Computed values

Crystal  Symmetry  Method  Formation enthalpy [eV atom⁻¹]
AsO4Ta  Cmc21, no. 36  r2SCAN  -2.26